First-principles data

At the r²SCAN level, TaNb14Au in P4/mmm shows an unscreened plasma frequency of 6.14 eV, a r.m.s. Fermi speed of 5.50 ×10⁵ m/s, a product of electrical resistivity ρ and carrier mean free path λ of 7.52 ×10⁻¹⁶ Ω m², a minimum plasma energy ħω_p of 6.11 eV, a ħω_p (max) of 6.20 eV and a ρλ product along the best axis of 7.41 ×10⁻¹⁶ Ω m².

According to r²SCAN+rVV10, chalcopyrite AISe has a ΔHf of -0.5 eV per atom. In the lab, it shows a formation enthalpy of -241.8 kJ/mol.

At the r²SCAN level, Sr3ZrTi2O9 in C2/m, monoclinic shows an effective mass of electrons along the crystallographic a axis of 0.52 m_0 and a b-axis electron effective mass of 0.54 m_0.

At the r²SCAN level, Ba2NiPt4Sb3 in P-4m2 shows an occupation n_5s per Sb atom of 1.7, an occupied Sb 5s band centre relative to EF of -9.96 eV, an occupation n_5p per Sb atom of 3.7 and an occupied Sb 5p band centre relative to EF of -3.74 eV.